Calculated properties

perovskite SrHfS3 in Pnma, Eu on Sr's site; r²SCAN with HSE06 band edges; transition level above valence band (+1/0) 0.95 eV; transition level below conduction band (+1/0) 1.37 eV
Sr$_{3}$GaN$_{3}$ in P6$_{3}$/m, interstitial Ga (Ga$_{\mathrm{i}}$); r²SCAN with HSE06 band edges (remark: further charges may be stable); transition level above valence band (+3/+2) 0.20 eV; transition level below conduction band (+3/+2) 1.22 eV; transition level above valence band (+2/+1) 0.41 eV; transition level below conduction band (+2/+1) 1.01 eV; transition level above valence band (+1/0) 1.41 eV; transition level below conduction band (+1/0) 0.02 eV
AgHg$_{2}$AlTe$_{4}$ in I$\bar{4}$2m, Hg on the Ag site (HgAg); DFT-HSE06; transition level above valence band (+1/0) 0.97 eV; transition level below conduction band (+1/0) 0.00 eV
PdB$_{2}$O$_{4}$ in I$\bar{4}$2d, substitutional Ge impurity at the B site (GeB), Wyckoff 8d, x = 1.0, y = 0.25, z = 0.12; DD-RSH-CAM (remark: further charges may be stable); transition level above valence band (+1/0) 3.04 eV; transition level below conduction band (+1/0) 1.81 eV
MgInAlTe$_{4}$ in I$\bar{4}$, substitutional N impurity at the Te site (NTe); DFT-HSE06 (remark: further charges may be stable); transition level above valence band (0/-1) 0.33 eV; transition level below conduction band (0/-1) 1.85 eV
GaAlO3 in R32, O vacancy, site 9e at 0.71 0 0.5; DD-RSH-CAM (remark: further charges may be stable); transition level above valence band (+2/0) 4.36 eV; transition level below conduction band (+2/0) 3.32 eV; transition level above valence band (0/-1) 7.30 eV; transition level below conduction band (0/-1) 0.38 eV; transition level above valence band (-1/-2) 7.34 eV; transition level below conduction band (-1/-2) 0.33 eV
SrCuScSe$_{2}$S in Cmcm, Se vacancy (VSe); DFT-HSE06 (remark: further charges may be stable); transition level above valence band (+2/+1) 0.95 eV; transition level below conduction band (+2/+1) 0.67 eV; transition level above valence band (+1/0) 1.09 eV; transition level below conduction band (+1/0) 0.52 eV
pyrite-type PtP$_{2}$, substitutional Si impurity at the P site (SiP); r²SCAN with HSE06 band edges; transition level above valence band (0/-1) 0.01 eV; transition level below conduction band (0/-1) 1.67 eV
Ca2Al2Sn2O9 in Pbcn, Al vacancy; r²SCAN with HSE06 band edges (remark: further charges may be stable); transition level above valence band (+3/+2) 0.82 eV; transition level below conduction band (+3/+2) 4.02 eV; transition level above valence band (+2/+1) 1.41 eV; transition level below conduction band (+2/+1) 3.43 eV; transition level above valence band (+1/0) 1.78 eV; transition level below conduction band (+1/0) 3.05 eV
AgCdAlTe$_{3}$ in Cm, substitutional In impurity at the Cd site (InCd); DD-RSH-CAM; transition level above valence band (+1/-1) 1.49 eV; transition level below conduction band (+1/-1) 0.16 eV
Ba8Al10O5(BO3)12 in P-1, K on Ba's site, site 2i at 0.28 0.45 0.86; DD-RSH-CAM (remark: further charges may be stable); transition level above valence band (0/-1) 2.93 eV; transition level below conduction band (0/-1) 5.71 eV
K$_{2}$Na$_{4}$Be$_{2}$O$_{5}$ in P4$_{2}$/mnm, K vacancy (VK); r²SCAN with HSE06 band edges (remark: further charges may be stable); transition level above valence band (0/-1) 1.40 eV; transition level below conduction band (0/-1) 2.74 eV
CoAs$_{2}$ in P2$_{1}$/c, substitutional C impurity at the As site (CAs), Wyckoff position 4e at (0.16, 0.13, 0.83); r²SCAN with HSE06 band edges; transition level above valence band (0/-1) 0.01 eV; transition level below conduction band (0/-1) 0.27 eV
MgO, Ni at an interstitial site (Ni$_{\mathrm{i}}$); r²SCAN with HSE06 band edges (remark: further charges may be stable); transition level above valence band (+2/+1) 2.06 eV; transition level below conduction band (+2/+1) 4.48 eV; transition level above valence band (+1/0) 4.04 eV; transition level below conduction band (+1/0) 2.50 eV
Ba$_{3}$Ca$_{2}$Si$_{2}$N$_{6}$ in C2/c, Ba vacancy (VBa), 8f lattice site located at 0.06, 0.24, 0.99; r²SCAN with HSE06 band edges (remark: further charges may be stable); transition level above valence band (-1/-2) 0.76 eV; transition level below conduction band (-1/-2) 1.87 eV
beta-Ga$_{2}$O$_{3}$, complex of a substitutional N impurity at the O site and a substitutional Si impurity at the Ga site (NO–SiGa); DFT-HSE06 (remark: N_O–Si_Ga(+5) is lower with its parts further apart; N_O–Si_Ga(+5) has rearranged away from the named sites; the host may rearrange around N_O–Si_Ga(+5); N_O–Si_Ga(+5) may not be converged); transition level above valence band (+5/+2) 0.77 eV; transition level below conduction band (+5/+2) 3.42 eV
In$_{40}$O$_{60}$ glass, substitutional Eu impurity at the In site (EuIn), ⟨…⟩ over sites; DFT-r2SCAN (remark: the same calculation in HSE06 failed its lab check; a learned potential made the glass); transition level above valence band (+1/0) 0.05 eV
monoclinic ZrO2 in P21/c, C on O's site next to Ge on Zr's site; DFT-r2SCAN (remark: the host may rearrange around C_O–Ge_Zr(+6); C_O–Ge_Zr(+6) may not be converged); transition level above valence band (+6/+4) 0.94 eV
La$_{4}$SiO$_{8}$ in Pnma, substitutional P impurity at the Si site (PSi); DFT-HSE06; transition level above valence band (+1/-1) 4.48 eV; transition level below conduction band (+1/-1) 1.22 eV
LaSb$_{3}$O$_{9}$ in Cmcm, substitutional N impurity at the O site (NO), 8f lattice site located at 0, 0.16, 0.62; r²SCAN with HSE06 band edges; transition level above valence band (0/-1) 2.41 eV; transition level below conduction band (0/-1) 1.10 eV
BaP4Te2 in Pnma, Te vacancy, site 4c at 0.44 0.25 0.44; r²SCAN+rVV10 with HSE06 band edges; transition level above valence band (+1/0) 0.19 eV; transition level below conduction band (+1/0) 1.51 eV; transition level above valence band (0/-2) 1.35 eV; transition level below conduction band (0/-2) 0.35 eV
magnesite (MgCO3) in R-3c, interstitial O; DD-RSH-CAM; transition level above valence band (+1/0) 2.54 eV; transition level below conduction band (+1/0) 7.61 eV; transition level above valence band (0/-2) 5.60 eV; transition level below conduction band (0/-2) 4.55 eV
ordered Mg$_{0.5}$Hg$_{0.25}$Zn$_{0.25}$S in I$\bar{4}$2m, Mg on the Zn site (MgZn); DD-RSH-CAM (remark: further charges may be stable); transition level above valence band (+2/0) 0.57 eV; transition level below conduction band (+2/0) 2.95 eV
NaCl-type BaSe, substitutional O impurity at the Se site (OSe); DFT-HSE06; transition level above valence band (+2/0) 0.36 eV; transition level below conduction band (+2/0) 2.45 eV
BaWO$_{4}$ in P2$_{1}$/c, interstitial Ba (Ba$_{\mathrm{i}}$); r²SCAN with HSE06 band edges (remark: further charges may be stable); transition level above valence band (+2/+1) 3.85 eV; transition level below conduction band (+2/+1) 1.28 eV
Ba$_{2}$InTaO$_{6}$ in Fm$\bar{3}$m, Ta on the In site (TaIn); r²SCAN with HSE06 band edges (remark: further charges may be stable); transition level above valence band (-3/-4) 5.49 eV
KNaNdTaO$_{5}$ in P4/nmm, K vacancy (VK); r²SCAN with HSE06 band edges (remark: further charges may be stable; 4f levels left out); transition level above valence band (0/-1) 1.15 eV; transition level below conduction band (0/-1) 3.82 eV
Ta$_{6}$O$_{13}$(TeO$_{3}$)$_{2}$ in P6$_{3}$/m, interstitial Te (Te$_{\mathrm{i}}$); DFT-HSE06 (remark: further charges may be stable); transition level above valence band (+4/+2) 2.22 eV; transition level below conduction band (+4/+2) 2.11 eV; transition level above valence band (+2/0) 2.83 eV; transition level below conduction band (+2/0) 1.50 eV; transition level above valence band (0/-1) 3.02 eV; transition level below conduction band (0/-1) 1.32 eV
LaSbS2Br2 in P21/c, Br vacancy, site 4e at 0.42 0.12 0.37; DD-RSH-CAM (remark: further charges may be stable); transition level above valence band (+1/0) 2.71 eV; transition level below conduction band (+1/0) 0.78 eV; transition level above valence band (0/-1) 2.79 eV; transition level below conduction band (0/-1) 0.70 eV
PtP$_{2}$S$_{6}$ in C2, H at an interstitial site (H$_{\mathrm{i}}$); DD-RSH-CAM; transition level above valence band (+1/0) 1.40 eV; transition level below conduction band (+1/0) 0.69 eV; transition level above valence band (0/-1) 1.70 eV; transition level below conduction band (0/-1) 0.39 eV
InNbO$_{4}$ in C2/m, In on the Nb site (InNb); r²SCAN with HSE06 band edges (remark: further charges may be stable); transition level above valence band (0/-1) 1.30 eV; transition level below conduction band (0/-1) 3.76 eV; transition level above valence band (-1/-2) 2.06 eV; transition level below conduction band (-1/-2) 2.99 eV
BaZrO$_{3}$ in I4/mcm, Zr vacancy (VZr); r²SCAN with HSE06 band edges; transition level above valence band (+1/0) 1.32 eV; transition level below conduction band (+1/0) 3.38 eV; transition level above valence band (0/-4) 1.41 eV; transition level below conduction band (0/-4) 3.29 eV